{"formula": "strontium scandium sulfide SrSc₂S₄", "sg": "I422", "xc": "r²SCAN", "CBM effective mass [m_e]": 0.86}
{"formula": "TmMoO₄Cl", "sg": "C2/m", "xc": "r²SCAN", "CBM effective mass [m_e]": 1.60}
{"formula": "C₅H₅FBrN", "sg": "P2₁/m", "xc": "r2SCAN+D4", "remark": "doubtful", "CBM effective mass [m_e]": 2.91}
{"formula": "β-tetrathiafulvalene (C₆H₄S₄)", "case": "at 1.5 GPa", "xc": "r2SCAN+D3(BJ)", "remark": "doubtful", "CBM effective mass [m_e]": 2.47}
{"formula": "C₆H₁₀Cl₆N₄Sn", "sg": "P2₁/c", "xc": "r2SCAN+rVV10", "CBM effective mass [m_e]": 1.40}
{"formula": "BaSrAlTaO₆", "sg": "F-43m", "xc": "TASK", "CBM effective mass [m_e]": 0.94}
{"formula": "radium strontium gallium oxide RaSrGa₄O₈", "sg": "Imm2", "xc": "r²SCAN", "CBM effective mass [m_e]": 0.35}
{"formula": "BaSrMgSbP", "sg": "Cmc2₁", "xc": "r2SCAN+rVV10", "CBM effective mass [m_e]": 0.39}
{"formula": "C₇H₆Cl₄N₂O₂", "sg": "Cc", "xc": "LDA", "CBM effective mass [m_e]": 2.84}
{"formula": "KFe₂O₄(O₂)", "sg": "P-1", "xc": "r2SCAN+U", "CBM effective mass [m_e]": 6.50}
{"formula": "C₁₁H₁₁FN₂OS", "sg": "P-1", "xc": "r2SCAN+rVV10", "CBM effective mass [m_e]": 4.70}
{"formula": "CsRbAg6Te4", "sg": "C2/m", "case": "+1.6% uniaxial strain along [001]", "xc": "r²SCAN", "CBM effective mass [m_e]": 0.71}